Computed values

K2Au2PaTe4 (potassium gold protactinium telluride) (C2/m) / r²SCAN+rVV10 / formation energy from the elements -0.85 eV/atom
β-Ga2Se3, on the r2SCAN structure / DFT-HSE06 / calculated E_g 2.08 eV [experiment: band gap = 2.04 eV (β, 77 K, indirect, electroabsorption)]